We ran DFT (r2SCAN) on a random substitutional alloy of NiPt0.5Fe0.5 (P4/mmm) and found that its formation energy is -0.15 eV per atom.

We ran r2SCAN+D3(BJ)-ATM on CdAlInSeTe3 (P1) and found that its formation energy is -0.60 eV per atom.